crystal & space group & case & functional & remark & formation energy with Fermi level at valence band top (charge +1) [eV] & formation energy with Fermi level at valence band top (charge 0) [eV] & formation energy with Fermi level at valence band top (charge -1) [eV] \\
\hline
Ga2Te3 & Cc & Si on Ga's site, site 4a at 0.03 0.25 0.5, in the growth that favours it most & r2SCAN+rVV10 with HSE06 band edges & further charges may be stable & 0.14 & 1.19 & 2.11 \\